First-principles data

## Mn2CoAs2 (manganese cobalt arsenide) (P21/m, No. 11)
r2SCAN meta-GGA results
net magnetic moment μ: 0.00 μB per atom

## lead metagermanate (PbGeO3) (P21/c, No. 14)
r2SCAN+rVV10 results
net magnetic moment μ: 0.00 μB per atom

## H2MnNiO4 (C2/m, No. 12)
r2SCAN+rVV10 results
net magnetic moment μ: 0.00 μB per atom

## Li2CuP (lithium copper phosphide) (P63/mmc, No. 194)
r2SCAN+rVV10 results
net magnetic moment μ: 0.00 μB per atom

## Ba5PtTl2 intermetallic (Fmmm, No. 69)
r2SCAN meta-GGA results
net magnetic moment μ: 0.00 μB per atom

## As2Mn3Ni3Sb (I-4m2, No. 119)
r2SCAN meta-GGA results
net magnetic moment μ: 1.34 μB per atom

## Hg3O4S (P-1, No. 2)
r2SCAN+D4 results
net magnetic moment μ: 0.00 μB per atom

## Ca2Y2Te5 (P-3m1)
r2SCAN+rVV10 results
net magnetic moment μ: 0.00 μB per atom

## Li3GaH6 (lithium gallium hydride) (R-3, No. 148)
r2SCAN meta-GGA results
net magnetic moment μ: 0.00 μB per atom

## CaRu2P2 (calcium ruthenium phosphide) (I4/mmm, No. 139)
r2SCAN meta-GGA results
net magnetic moment μ: 0.00 μB per atom

## LiScPdSn (F-43m)
r2SCAN+rVV10 results
net magnetic moment μ: 0.00 μB per atom

## černýite (copper cadmium tin sulphide)
DFT (PBE) results
net magnetic moment μ: 0.00 μB per atom

## Ba2CoO4 (barium cobalt oxide) (P-3m1, No. 164)
r2SCAN+U results
net magnetic moment μ: 0.00 μB per atom

## perovskite O3SrV
r2SCAN+U results
net magnetic moment μ: 0.20 μB per atom

## Ba5Ge2S19Zr5 (P21, No. 4)
r2SCAN meta-GGA results
net magnetic moment μ: 0.00 μB per atom

## BaGd2O4 (Pnma)
HSE06 hybrid DFT results
net magnetic moment μ: 0.00 μB per atom

## NaSbTe2 (R-3m, No. 166)
r2SCAN meta-GGA results
net magnetic moment μ: 0.00 μB per atom

## TlGa2VSe6 (thallium gallium vanadium selenide) (P1, No. 1)
r2SCAN+rVV10 results
net magnetic moment μ: 0.00 μB per atom

## Pb2CdSn2Te5 (lead cadmium tin telluride) (R-3m, No. 166)
r2SCAN+rVV10 results
net magnetic moment μ: 0.00 μB per atom

## CsPaF6 (cesium protactinium fluoride) (Cmme, No. 67)
r2SCAN meta-GGA results
net magnetic moment μ: 0.00 μB per atom

## iron trihydroxide (Fe(OH)3) (Cc, No. 9)
r2SCAN+rVV10 results
net magnetic moment μ: 0.00 μB per atom

## K3Sr2IrO6 (potassium strontium iridium oxide) (C2/m, No. 12)
r2SCAN meta-GGA results
net magnetic moment μ: 0.00 μB per atom

## europium(II) orthosilicate (Eu2SiO4) (P21/m, No. 11)
r2SCAN+rVV10 results
net magnetic moment μ: 2.00 μB per atom
experiment: Eu2SiO4 (orthorhombic, Pnma): saturation moment per atom = 1.86 μB (single crystal, 0 K)

## BaTa2Se4 (barium tantalum selenide) (Cmm2, No. 35)
r2SCAN meta-GGA results
net magnetic moment μ: 0.00 μB per atom